Calculations on Rb₂SrTa₂O₇ in I4/mmm, no. 139 with DFT-r2SCAN yield a nearest-neighbour bond length d(Ta–O) of 1.85 Å, a nearest-neighbour bond length d(Sr–O) of 2.76 Å and a nearest-neighbour bond length d(Rb–O) of 2.86 Å.
With DFT-r2SCAN, we obtain for TiMn₂Ir₃ in Cmmm, no. 65 a nearest-neighbour bond length d(Ti–Ir) of 2.62 Å and a nearest-neighbour bond length d(Mn–Ir) of 2.65 Å.
Calculations on CuHg₂GaS₄ in I4̄, no. 82 with DFT-r2SCAN yield a nearest-neighbour bond length d(Cu–S) of 2.29 Å, a nearest-neighbour bond length d(Ga–S) of 2.30 Å and a nearest-neighbour bond length d(Hg–S) of 2.57 Å.
Calculations on Cr2ZrTaO8 in Cmmm with DFT-r2SCAN yield a nearest-neighbour bond length d(Cr–O) of 1.95 Å, a nearest-neighbour bond length d(Ta–O) of 1.97 Å and a nearest-neighbour bond length d(Zr–O) of 2.07 Å.
With DFT-r2SCAN, we obtain for Y₆CoNi in Pmc2₁, no. 26 a nearest-neighbour bond length d(Y–Co) of 2.63 Å and a nearest-neighbour bond length d(Y–Ni) of 2.71 Å.
Calculations on Ti₃AlN in Pm3̄m, no. 221 with DFT-r2SCAN yield a nearest-neighbour bond length d(Ti–N) of 2.06 Å and a nearest-neighbour bond length d(Ti–Al) of 2.91 Å.
Calculations on Co5InGa4 in P4/mmm with DFT-r2SCAN yield a nearest-neighbour bond length d(Co–Ga) of 2.45 Å and a nearest-neighbour bond length d(Co–In) of 2.71 Å.
Calculations on SrMg₃Cu₂ in P6/mmm, no. 191 with DFT-r2SCAN yield a nearest-neighbour bond length d(Mg–Cu) of 2.74 Å and a nearest-neighbour bond length d(Sr–Cu) of 3.22 Å.
Calculations on Ni3ZnC in Pm-3m with DFT-r2SCAN yield a nearest-neighbour bond length d(Ni–C) of 1.87 Å and a nearest-neighbour bond length d(Ni–Zn) of 2.64 Å.
Calculations on MoFe₁₄Al in Cmmm, no. 65 with DFT-r2SCAN yield a nearest-neighbour Fe–Fe distance of 2.45 Å, a nearest-neighbour bond length d(Fe–Al) of 2.50 Å and a nearest-neighbour bond length d(Mo–Fe) of 2.50 Å.
Calculations on AgAuF₅ in C2/c, no. 15 with r²SCAN+rVV10 yield a nearest-neighbour bond length d(Au–F) of 1.93 Å and a nearest-neighbour bond length d(Ag–F) of 2.05 Å.
With DFT-r2SCAN, we obtain for CrMoN₂ in P6₃/mmc, no. 194 a nearest-neighbour bond length d(Cr–N) of 2.11 Å and a nearest-neighbour bond length d(Mo–N) of 2.15 Å.